[PBE] MnCoP in P-62m: net magnetic moment = 3.02 μB/formula unit
[PBE] Na2(OH)I in Pnma: total magnetic moment per formula unit = 0.00 μB
[r2SCAN] Hf4Fe2In5 in P2/m: total spin moment per formula unit = 1.78 μB
[r2SCAN] beta-MgAgSb: magnetic moment per formula unit = 0.00 μB
[r2SCAN] ScNiSn in Pnma: magnetic moment = 0.00 μB per formula unit
[r2SCAN] LiZnAlS3 in P21: net moment per formula unit = 0.00 μB
[r2SCAN] cubic Rb2KYF6: total magnetic moment per formula unit = 0.00 μB
[r2SCAN] CoIrGa2 in Fm-3m: magnetic moment = 0.00 μB per formula unit
[LDA] Fe3CoPdIr in P3m1 (remark: another spin order may be lower): magnetic moment per formula unit = 8.71 μB
[r2SCAN] Li2CuNi7TiO11 in P1: net magnetic moment = 0.00 μB per formula unit
[PBEsol+SOC] Ti5Co in P4/mmm: magnetic moment per formula unit = 0.20 μB
[r2SCAN+rVV10] CdI2-type NiO2: magnetic moment per formula unit = 0.00 μB
[optPBE-vdW] Li2RuBr6 in R-3 (remark: another spin order may be lower): net magnetic moment = 2.00 μB per formula unit
[PBEsol] CoPt2Al2 in I4/mmm: net magnetic moment = 0.00 μB per formula unit
[r2SCAN] LiAg2SbSeS3 in Pc: total spin moment = 0.00 μB/formula unit
[r2SCAN] Mn2Co2V2O9 in P-3c1 (remark: another spin order may be lower): M_tot per f.u. = 16.00 μ_B